Computed values

Cu2BeSiTe4 in I-42m, (102) surface by r2SCAN+rVV10 -> E_vac − E_VBM 5.06 eV
CdMnPoO6 in P-31c by DFT (r2SCAN) -> magnitude of ms(Mn) with SOC 2.43 Bohr magnetons
Pt₅Ge₂ in C2/c, #15, (001) surface, 11.1 Å thick film by DFT (r2SCAN) -> WF 4.82 eV
K₂SrHfTe₄ in P2/m, #10 by r2SCAN+rVV10 -> E_hull 33 meV/atom, cohesive energy (E_coh) 3.92 eV/atom, density ρ 5.03 g/cc, SOC-corrected formation energy -1.352 eV/atom
BeSe₀.₅₀₈S₀.₄₉₂ in F4̄3m, #216, configurationally random alloy by hybrid DFT (HSE06) -> calculated band-gap energy (incl. SOC) 3.55 eV, calculated bandgap bowing coefficient b 0.55 eV, Eg bowing b including spin-orbit effects 0.61 eV
Ge₂MoO₇ in C2, #5, (100) surface by DFT (r2SCAN) -> E_vac − E_VBM 8.18 eV
MoPd₄Pt in P2/m, #10 by DFT (r2SCAN) -> main component Vzz of the EFG tensor at Mo -4.09 ×10²¹ V/m², EFG asymmetry parameter η at the Mo site 0.97, magnitude of CQ(Mo) 2.18 MHz, max. NQR freq. (Mo) 0.579 MHz
CuV3O8 in P-1 by DFT (r2SCAN) -> stiffness coefficient c11 154 GPa, stiffness coefficient c12 69.7 GPa, stiffness coefficient c13 43.1 GPa, stiffness coefficient c22 178 GPa, stiffness coefficient c23 40.2 GPa, stiffness coefficient c33 94.5 GPa
K4CuP2S8 in P-1 by DFT (r2SCAN) -> lowest zone-center optical phonon frequency (negative if imaginary) 44.43 cm^-1
Ni₃O₄ in Cmmm, #65 by a learned potential, on slabs that it relaxed and DFT didn't -> area-weighted surface energy of the Wulff shape (MLIP-relaxed slabs, no DFT relaxation) 1.41 J m-2, surface area share of the dominant form in the equilibrium morphology (slabs relaxed by ML potential, not DFT) 39 %, Wulff shape flatness (MLIP-relaxed slabs, no DFT relaxation) 1.001, elongation of the equilibrium crystal shape from slabs relaxed with a machine-learned potential rather than DFT 1.08, Wulff particle sphericity Ψ (surface slabs relaxed by a machine-learning force field, not DFT) 0.91
CsRbInCl₃ in C2/m, #12 by r2SCAN+rVV10 -> E_hull 105 meV/atom, cohesive energy (E_coh) 3.17 eV/atom, density ρ 3.37 g/cc
Ca₃Y₃AgS₈ in R3̄m, #166 by DFT (r2SCAN) -> lattice vibrational free energy at 50 K 32 meV/atom, lattice vibrational free energy at 100 K 28 meV/atom, lattice vibrational free energy at 200 K 9 meV/atom, lattice vibrational free energy at 298 K -21 meV/atom, lattice vibrational free energy at 600 K -156 meV/atom, lattice vibrational free energy at 1000 K -394 meV/atom